DFT results

At the r2SCAN+SOC level, orthorhombic Fe₅Pt₆Cu intermetallic [No. 65] shows an orbital moments (spins along c, Cu) of 0.001 μB.
At the GGA-PBEsol level, hexagonal BaRu intermetallic [No. 194] shows a density of states within about 0.2 eV of the Fermi level of 1.448 states/eV per atom, a mean Fermi velocity of 3.451 10⁵ m/s, a Drude plasma energy (mean over directions) of 5.379 eV, a Drude plasma energy (in the basal plane) of 2.052 eV, a Drude plasma energy (along c) of 8.853 eV and a resistivity times mean free path, ρλ (mean over directions) of 11.19 10⁻¹⁶ Ω m².
According to r2SCAN+rVV10, F4̄3m YPtSb(110) covered by I4/mmm MoSi₂(001) has a shortest distance across of 2.31 Å and an interface dipole of 0.861 eV.
According to r2SCAN meta-GGA, tetragonal Rh₂TaGa intermetallic [No. 139] has an energy of formation of -0.71 eV per atom.